NbMo4Co (space group F-43m) was studied in PBEsol (remark: not the ground state), where its magnetic moment per formula unit equals 2.17 μB.